formula & space group & system & method & rise of the phonon-limited resistivity with temperature at 300 K in r2SCAN, with any correction for spin-orbit coupling [% per K] \\
\hline
intermetallic CaCu₂Au₄ & I4/mmm, No. 139 & - & Ziman's formula (on r2SCAN's electron-phonon coupling, with PBEsol's spin-orbit correction) & 0.344 \\
Y₂SbTe₃ & P4̄m2, No. 115 & spin-orbit: if heavy & Ziman's formula (on r2SCAN's electron-phonon coupling, with PBEsol's spin-orbit correction) & 0.348 \\